- chalcopyrite GaAgS$_2$ (I$\bar{4}$2d): r²SCAN shortest Ga–S bond length 2.29 Å, shortest Ag–S bond length 2.56 Å
- CsEuCl3 (Pm-3m): r2SCAN + spin-orbit coupling Eu orbital moment for magnetization along the a axis -0.011 μB
- Au$_2$Cu$_9$Pt (P4/mmm): r²SCAN absorption cross section per unit volume of a small sphere in water from 400 to 700 nm 23 μm²/μm³, absorption cross section per unit volume of a small sphere in water from 700 to 1350 nm 3.1 μm²/μm³
- Nb$_3$MnSe$_6$(10$\bar{1}$0) surface (P6$_3$22), a half-occupied layer of Nb$_2$Se$_4$ termination above MnNb$_2$Se$_4$: r²SCAN outward relaxation of surface Se atoms relative to the slab center 0.03 Å, outward relaxation of surface Nb atoms relative to the slab center -0.41 Å
- stannite-type HgCu$_2$SiTe$_4$: HSE calculated band-gap energy 0.88 eV
- Sb$_2$S$_3$ (C2/m), hydrogen at an interstitial site: r2SCAN+rVV10 with HSE06 band edges (+/-) thermodynamic transition level above the valence band edge 1.30 eV, (+/-) thermodynamic transition level below the conduction band edge 0.46 eV
- Pa-3 CuS2(100) on P6/mmm NbAu2(11-20): r2SCAN+rVV10 ideal work of separation (W$_{sep}$) 2.17 J m-2, shortest interfacial contact distance 2.35 Å, work function difference (CuS$_2$ minus NbAu$_2$) 0.16 eV
- Ga$_4$ZnAu$_3$La$_2$ (P$\bar{4}$m2): r²SCAN ε″ (interband, 0.5 eV) 52, ε″ (interband, 0.75 eV) 30, ε″ (interband, 1 eV) 28, ε″ (interband, 1.25 eV) 21, ε″ (interband, 1.5 eV) 20, ε″ (interband, 2 eV) 19